DFT results

crystal & space group & case & theory & remark & result \\
\hline
YMg₃Co₈ & R3m & - & DFT (r2SCAN) & - & m(Y) -0.28 Bohr magnetons \\
Ba₃MoO₆ & C2/m & ε_biax = +1.5% in the (001) plane, all other strains zero & DFT (PBEsol) & - & softest optical mode frequency at q = 0 (negative if unstable) 47.98 cm⁻¹; relative permittivity ε_r (electronic contribution, averaged over directions) 4.892; n_∞ (orientational average) 2.212 \\
Sr2Ta2O7 & Fd-3m & electrons & r²SCAN with spin–orbit coupling & - & thermopower at 900 K for a doping level of 1e+18 cm⁻³ -741 μV K⁻¹; thermopower at 900 K for a doping level of 1e+19 cm⁻³ -543 μV K⁻¹; thermopower at 900 K for a doping level of 1e+20 cm⁻³ -347 μV K⁻¹; thermopower at 900 K for a doping level of 1e+21 cm⁻³ -162 μV K⁻¹ \\
LiMgAsO₄ & Cmcm & - & DFT (r2SCAN) & - & m*_h,a 0.94 m_e; hole effective mass along the c axis 4.4 m_e \\
Sr₂GeO₄ (strontium orthogermanate) & I4/mmm & - & DFT (r2SCAN) & - & DOS effective mass m_d* of the conduction band 0.42 m_e; conduction-band effective DOS at 300 K 6.8e+18 per cm³; energy separation to the next conduction band 2.12 eV; valence-band hole effective mass 1.8 m_e; hole DOS mass m_dh 3.5 m_e; effective density of states at the valence band edge at 300 K 1.6e+20 per cm³ \\
Y₂Pt₄Ge₃Si & P-4m2 & - & DFT (r2SCAN) & - & average atomic basin volume of yttrium from Bader analysis 15.5 Å^3; average atomic basin volume of platinum from Bader analysis 23.2 Å^3; average atomic basin volume of germanium from Bader analysis 15.0 Å^3; average atomic basin volume of silicon from Bader analysis 12.3 Å^3 \\
CuAlTeS & Cc & electrons & r²SCAN with spin–orbit coupling & - & thermopower at 900 K for a doping level of 1e+18 cm⁻³ -651 μV K⁻¹; thermopower at 900 K for a doping level of 1e+19 cm⁻³ -453 μV K⁻¹; thermopower at 900 K for a doping level of 1e+20 cm⁻³ -263 μV K⁻¹; thermopower at 900 K for a doping level of 1e+21 cm⁻³ -112 μV K⁻¹ \\
PtAu8 & I4/mmm & - & DFT (r2SCAN) & - & worst-axis ρ_0λ 14.2 ×10⁻¹⁶ Ω m² \\
FeIr₃Al₄ & I4/mmm & - & DFT (r2SCAN) & - & density of states at the Fermi energy 0.17 per eV per atom \\
a-ZnO-Ga₂O₃-GeO₂ (molar ratio 72.1:9.3:18.6) & - & - & r²SCAN+rVV10 & a learned potential made the glass; this method failed its lab check; its conductivities tend to be low & κ_AF(300 K) 0.766 W/m-K; thermal diffusivity at 300 K 0.289 mm²/s \\
Nb6VRh & Pm-3 & - & DFT (r2SCAN) & - & reflectivity for light of wavelength 450 nm 63 %; reflectivity for light of wavelength 550 nm 68 %; reflectivity for light of wavelength 633 nm 67 %; reflectivity for light of wavelength 650 nm 68 % \\
Al₈C₂S₇O & Cm & - & DD-RSH-CAM & - & calculated energy band gap 3.54 eV \\